DFT results

## CaY2Au4In (space group R-3m, no. 166)
r2SCAN results
DOS at the Fermi level: 0.43 per eV per atom

## Y2Ir4SnGe3 (space group P-4m2, no. 115)
r2SCAN results
DOS at the Fermi level: 0.45 per eV per atom

## SrCoN (space group Pnma, no. 62)
r2SCAN results
DOS at the Fermi level: 0.24 per eV per atom

## Zn2SnSb3 (space group Cc, no. 9)
r²SCAN+rVV10 results
DOS at the Fermi level: 0.39 per eV per atom

## Sr2Pt4AgIn3 (space group P-4m2, no. 115)
r2SCAN results
DOS at the Fermi level: 0.39 per eV per atom

## Y2Co3CuGe4 (space group P-4m2, no. 115)
r2SCAN results
DOS at the Fermi level: 0.52 per eV per atom

## Pd2Ag (space group I4/mmm)
r2SCAN results
DOS at the Fermi level: 0.74 per eV per atom

## Pd2Pt3In2 (space group C2/m, no. 12)
r2SCAN results
DOS at the Fermi level: 0.50 per eV per atom